Simulation summary

Formula  Symmetry  Functional  Result
delta-HfN  -  DFT (PBE)  cell volume V (Z = 4) 93.72 Å³; volume per atom 11.71 Å³
HgHCl  P1  optB88-vdW  cell volume V 133.8 Å³; number of atoms in the cell 6; volume per atom 22.29 Å³
Na3LiNb4O12  R3  SevenNet-l3i5 (machine-learned potential)  cell volume V (hexagonal axes) 781.1 Å³; number of atoms in the cell 60
Sc2PTe  R3m  DFT (r2SCAN)  cell volume V (hexagonal axes, Z = 3) 263.3 Å³